Computed values

Calculations on Zr on the Ti site in amorphous titanium-oxygen (33.3 at.% Ti and 66.7 at.% O) with HSE06 (remark: this method failed its lab check; a learned potential made the glass; the carrier often lies away from the defect) yield a standard deviation of the (0/-1) charge transition level above the VBM across sites of 0.11 eV. Calculations on Cl on the O site in amorphous silicon-oxygen (33.3 at.% Si and 66.7 at.% O) with HSE06 (remark: this method failed its lab check; a learned potential made the glass; HSE06 spreads holes too much in silica) yield a standard deviation of the (0/-1) charge transition level above the VBM across sites of 0.78 eV and a standard deviation of the (+1/-1) charge transition level above the VBM across sites of 0.34 eV. With HSE06, we obtain for interstitial N in amorphous InGaZnO4 (remark: this method failed its lab check; a learned potential made the glass) a standard deviation of the (+1/0) charge transition level above the VBM across sites of 0.29 eV, a standard deviation of the (0/-1) charge transition level above the VBM across sites of 0.46 eV and a standard deviation of the (+1/-1) charge transition level above the VBM across sites of 0.23 eV. With HSE06, we obtain for Ni on the Te site in amorphous tellurium-oxygen (33.3 at.% Te and 66.7 at.% O) (remark: this method failed its lab check; a learned potential made the glass) a standard deviation of the (-1/-2) charge transition level above the VBM across sites of 0.28 eV.